DFT results

Hf₃Ta₄C₇ (Cm), C-site N (site 6 of 7), sublattice concentration 1/21 by rMS-RPBEl (remark: doubtful: it includes the strain energy of another functional's geometry) -> substitutional energy -1.0 eV